| Crystal | Symmetry | Theory | Result |
|---|---|---|---|
| MgYAg2 | P4/mmm | r2SCAN meta-GGA | cell volume (Z = 1) 84.41 Å³; volume per atom 21.10 Å³ |
| LaScCS | R3m | r2SCAN meta-GGA | cell volume (hexagonal axes, 12 atoms) 230.7 Å³ |
| Nb2CrCN2 | Pm | DFT (PBEsol) | cell volume 59.71 Å³; number of formula units Z 1; volume per atom 9.952 Å³ |
| rhombohedral indium monosulfide | R3m, #160 | r2SCAN+D3(BJ) | cell volume (hexagonal axes, Z = 6) 316.7 Å³ |